Q: What does r2SCAN+rVV10 give for CdSe3Zn2 (space group Cc, no. 9) (temp. 300 K)?
A: The phonon frequency below which 50% of the heat is carried is 31 cm^-1 and the phonon frequency below which 90% of the heat is carried is 90 cm^-1.

Task: estimate the DFT (r2SCAN) result for Ag4InSn3Sr2 (space group P-4m2, no. 115).
Answer: g(E_F) 0.42 per eV per atom

Task: estimate the DFT (r2SCAN) result for the Mössbauer hyperfine parameters of 119Sn in Cu2Fe3O24P6Sn (space group P1, no. 1).
Answer: Sn Mössbauer isomer shift with respect to CaSnO3 or SnO2 -0.22 mm/s, quadrupole splitting (QS) at the Sn site -0.26 mm/s, electric field gradient (EFG) V_zz at tin nuclei 2.79 ×10²¹ V/m² and Sn quadrupolar asymmetry parameter η_Q 0.90

Q: What does DFT (r2SCAN) give for Ga2IrSr (space group P63/mmc, no. 194)?
A: The formation enthalpy is -0.61 eV atom⁻¹.

Q: What does hybrid DFT (HSE06) give for CeLaLi2Se4 (space group P2/m, no. 10)?
A: The calculated E_gap is 2.36 eV.

Task: estimate the r2SCAN+rVV10 result for Br3SiTb3 (space group I4132, no. 214).
Answer: incompressibility 44 GPa

Task: estimate the DFT (r2SCAN) result for the (11-20) face of BaBi2Mg2 (space group P-3m1, no. 164).
Answer: specific surface energy 0.53 J/m²

Q: What does DFT (r2SCAN) give for the (001) face of N2ScY (space group I41/amd, no. 141) (9.3 Å thick)?
A: The surface ionization energy is 3.33 eV.